{"compound": "Pd2AuSnSb", "space_group": "P3m1, trigonal", "system": "substitutional gallium impurity at the tin site, substituted fraction x = 1/6", "method": "mBEEF", "density of states within about 0.4 eV of the Fermi energy [states/eV per atom]": 0.367}
{"compound": "Rh2HfGe", "space_group": "I4/mmm, tetragonal", "method": "r²SCAN", "unscreened plasma energy of the conduction electrons [eV]": 2.87, "minimum unscreened plasma energy over polarizations [eV]": 1.84, "energy of the lowest plasmon mode [eV]": 17.76, "percentage of solar radiation absorbed by an opaque slab [%]": 47, "luminous transmittance T_lum for a 10 nm thin film [%]": 20, "width of the hyperbolic region [eV]": 0.00}
{"compound": "LiSrP", "space_group": "R-3m, rhombohedral", "method": "SOGGA", "CBM effective mass [m_0]": 0.23}
{"compound": "Mg2Mn3O8", "space_group": "P63mc", "method": "PBEsol+SOC", "magnetic moment [μ_B/atom]": 0.69}
{"compound": "Sr2AgGa3Al4", "space_group": "P-4m2, tetragonal", "method": "r²SCAN", "interband ε_2 at 0.5 eV": 36, "interband ε_2 at 0.75 eV": 31, "interband ε_2 at 1 eV": 21, "interband ε_2 at 1.25 eV": 26, "interband ε_2 at 1.5 eV": 21, "interband ε_2 at 2 eV": 27}
{"compound": "YRh6In5", "space_group": "Cmmm, orthorhombic", "method": "r²SCAN", "In 5p orbital occupancy per atom": 2.0, "E_F-referenced center of mass of the occupied In 5p partial DOS [eV]": -3.90}
{"compound": "U3Fe2Ge7", "space_group": "Cmmm, orthorhombic", "method": "r²SCAN", "theoretical energy band gap [eV]": 0.00}
{"compound": "PtTiO4", "space_group": "I41md, tetragonal", "method": "r²SCAN", "m_e* in the ab plane [m_0]": 1.1, "m_e* along c [m_0]": 0.97}
{"compound": "Er5Ge3C", "space_group": "P63/mcm, hexagonal", "method": "r²SCAN", "N(E_F) [per eV per atom]": 0.68}
{"compound": "Ti2AuGa3", "space_group": "Imm2, orthorhombic", "method": "r²SCAN", "average QTAIM atomic volume of Ti [Å^3]": 11.6, "average QTAIM atomic volume of Au [Å^3]": 22.6, "average QTAIM atomic volume of Ga [Å^3]": 16.5}
{"compound": "C12H18N4Se2", "space_group": "C2/c, monoclinic", "method": "r²SCAN", "band gap E_g neglecting spin-orbit coupling (r2SCAN) [eV]": 3.25}
{"compound": "MgHf2Ni9", "space_group": "P4/mmm", "method": "GGA-PBEsol", "theoretical energy band gap [eV]": 0.00}